Simulation summary

crystal; symmetry; case; theory; remark; result; experiment
ZrNp2Tl3S6; C2/m; -; r2SCAN+rVV10; -; "abs(m_spin) on Np (SOC) 3.47 μ_B; abs(m_spin) on Zr (SOC) 0.36 μ_B; total spin magnetic moment with spin-orbit coupling 8.70 μB per formula unit"; -
Al9Ag2Ca3; Immm; -; r²SCAN; -; "reflectance at 450 nm 63 %; reflectance at 550 nm 61 %; reflectance at 633 nm 63 %; reflectance at 650 nm 64 %"; -
Co(0001) on Mg-ended KMgF3(001) (cubic perovskite structure); -; -; r2SCAN+rVV10 with HSE06 band edges; -; Schottky barrier Φn 4.69 eV; -
antiperovskite tetramanganese nitride; -; Ag_Mn (12-fold site), 1 out of 32; HSE; -; "DOS near EF (about ±0.4 eV) 0.445 states/eV per atom; spin polarization ratio near the Fermi energy -82.11 %; net spin magnetisation per cell 119.4 μ_B; highest spin moment of any atom 4.255 μ_B"; -
Ca3ZnIn12; P4/mmm; -; r²SCAN; -; "NN In–In separation 3.14 Å; Zn–In nearest-neighbor distance 3.14 Å; Ca–In nearest-neighbor distance 3.29 Å"; -
Ga2AuCuO4; P-6m2; -; r²SCAN; -; "formation energy relative to the convex hull 77 meV/atom; cohesive energy (E_coh) 4.46 eV/atom; ρ_calc 8.40 g/cm3; energy of formation including the spin-orbit interaction -1.418 eV/atom"; -
HTB-FeF3; Cmcm; -; r2SCAN+U; -; "formation energy relative to the convex hull 16 meV/atom; ρ_calc 3.15 g/cm3"; FeF3 (hexagonal): density = 3.52 g/cm³
PtFe4; I4/m; -; r²SCAN; -; "C_abs/V of a small sphere in water (400–700 nm) 16 μm²/μm³; C_abs/V of a small sphere in water (700–1350 nm) 4.6 μm²/μm³"; -
MoNdBa2O6; C2/m; -; r2SCAN+U; -; "K/μ 2.99; longitudinal speed of sound 5.48 km s⁻¹; vt 2.64 km s⁻¹; average acoustic velocity 2.96 km s⁻¹; Debye temperature θD 353 K; κph,min 0.96 W m-1 K-1"; -
Al(100)/CuPN2(101) junction; -; -; r2SCAN+rVV10; this method failed a lab check: work of separation; work of separation 2.64 J m-2; -
SrCa11; P4/mmm; neutral Ca vacancy (site 2 of 5), 24-atom cell, Sr-rich; DFT-LDA; doubtful: it includes the strain energy of another functional's geometry; defect formation energy 1.79 eV; -
ScFeCu2O4; P-3m1; -; r2SCAN+U; -; "formation energy relative to the convex hull 26 meV/atom; ρ_calc 5.01 g/cm3"; -